Computed values

ordered AgIn0.5Ga0.5Te2 in I-4, No. 82 | r2SCAN+rVV10 | vibrational Helmholtz free energy at 50 K 18 meV/atom | vibrational Helmholtz free energy at 100 K 10 meV/atom | vibrational Helmholtz free energy at 200 K -21 meV/atom | vibrational Helmholtz free energy at 298 K -63 meV/atom | vibrational Helmholtz free energy at 600 K -237 meV/atom | vibrational Helmholtz free energy at 1000 K -528 meV/atom